Formula & Symmetry & Case & Theory & Remark & Result \\
\hline
Y2Ti4O11 & C2/c & electrons & r2SCAN+SOC & The electrons are so heavy that they may hop rather than move in bands, which the calculation assumes & S at carrier concentration 1e+18 cm⁻³ and T = 900 K -838 μV K⁻¹; S at carrier concentration 1e+19 cm⁻³ and T = 900 K -639 μV K⁻¹; S at carrier concentration 1e+20 cm⁻³ and T = 900 K -441 μV K⁻¹; S at carrier concentration 1e+21 cm⁻³ and T = 900 K -242 μV K⁻¹ \\
AsO₄Rh & I4₁md, tetragonal & electrons & HSE06+SOC & - & S at carrier concentration 1e+18 cm⁻³ and T = 900 K -571 μV K⁻¹; S at carrier concentration 1e+19 cm⁻³ and T = 900 K -374 μV K⁻¹; S at carrier concentration 1e+20 cm⁻³ and T = 900 K -186 μV K⁻¹ \\